Calculated properties

According to r2SCAN + SOC, Fe14NiRh (Cmmm, orthorhombic) has a μ₀M_spin of 2.42 T.

According to r2SCAN + SOC, CuPd3O6 (P1) has a μ₀M_spin of 0.10 T.